| Formula | Space group | Theory | Result |
|---|---|---|---|
| GeSi3 | #156 | DFT-PBE | cell volume (4 atoms) 84.92 Å³ |
| AlN | F-43m | DFT-r2SCAN | cell volume V (Z = 4) 83.32 Å³ |
| CoCu3Al | #107 | DFT-PBEsol | volume of the conventional unit cell (10 atoms) 116.7 Å³; volume per atom 11.67 Å³ |
| BaCdSbH | Pmn21 | DFT-r2SCAN | volume of the conventional unit cell (Z = 2) 208.6 Å³ |
| Pb2HfTiO6 | #99 | DFT-PBE | unit-cell volume 138.2 Å³; number of formula units Z 1 |
| A15 Ta3Au | Pm-3n | DFT (LDA) | conventional cell volume 134.6 Å³; number of formula units Z 2; volume per atom 16.83 Å³ |
| NiAgCu3 | #160 | PET-OMat-S (machine-learned potential) | unit-cell volume (hexagonal axes) 192.8 Å³; number of formula units Z 3 |
| KAgCl2 | #164 | PW91 | unit cell volume 105.9 Å³; number of formula units Z 1; volume per atom 26.48 Å³ |
| TaW2 | #69 | DFT-PBEsol | unit cell volume 194.3 Å³; number of formula units Z 4; volume per atom 16.19 Å³ |
| HfZr2TiTe8 | P2/m | r2SCAN+D3(BJ) | volume of the unit cell 357.1 Å³; number of formula units Z 1 |
| SnMoSe4 | #10 | vdW-DF | unit cell volume (Z = 1) 165.4 Å³ |
| Nd3Rh2Ge2 | #57 | DFT-r2SCAN | volume of the conventional unit cell 618.2 Å³; number of formula units Z 4 |
| PdCo3 | Fm-3m | EAM (force field) | unit cell volume 192.8 Å³; number of formula units Z 4 |
| CdBe4Au3 | #146 | DFT-PBE | volume of the unit cell (hexagonal axes) 324.1 Å³; number of atoms in the cell 24 |
| TaNbB2 | Pm | PET-OMat-S (machine-learned potential) | unit cell volume (4 atoms) 45.85 Å³; volume per atom 11.46 Å³ |
| MnTe | #194 | DFT (LDA) | cell volume (4 atoms) 85.89 Å³ |